First-principles data

Boltzmann equation in r2SCAN, with La's mass set to 88.9 run on orthorhombic ScLaO3, temperature: 300, mass of: La, mass: 88.9 finished: wave-like tunneling fraction of the lattice thermal conductivity at 300 K from the Boltzmann transport equation in r2SCAN with the mass of one element altered = 9.15 %, r2SCAN BTE 4ph share of heat-carrying phonon scattering at T = 300 K with mass substitution on one element = 8.0 %, Λ50 at 300 K (phonon BTE, r2SCAN, mass of one element changed) = 50.8 nm, κph,a (300 K, r2SCAN BTE, modified mass for one atomic species) = 4.74 W m⁻¹ K⁻¹, r2SCAN lattice thermal conductivity κ_lat in the b direction at 300 K from the Boltzmann transport equation with one element's mass altered = 5.66 W m⁻¹ K⁻¹, phonon thermal conductivity in the c direction at 300 K from the BTE with r2SCAN force constants and one element assigned a different mass = 5.50 W m⁻¹ K⁻¹
Boltzmann equation in r2SCAN+rVV10, with Cd's mass set to 200.6 run on Cd2GeTe4 in I-4, temperature: 300, mass of: Cd, mass: 200.6 finished: wave-like tunneling fraction of the lattice thermal conductivity at 300 K from the Boltzmann transport equation in r2SCAN with the mass of one element altered = 1.82 %, r2SCAN BTE 4ph share of heat-carrying phonon scattering at T = 300 K with mass substitution on one element = 12.5 %, Λ50 at 300 K (phonon BTE, r2SCAN, mass of one element changed) = 67.6 nm, κph,a (300 K, r2SCAN BTE, modified mass for one atomic species) = 2.53 W m⁻¹ K⁻¹, r2SCAN lattice thermal conductivity κ_lat in the b direction at 300 K from the Boltzmann transport equation with one element's mass altered = 2.53 W m⁻¹ K⁻¹, phonon thermal conductivity in the c direction at 300 K from the BTE with r2SCAN force constants and one element assigned a different mass = 1.41 W m⁻¹ K⁻¹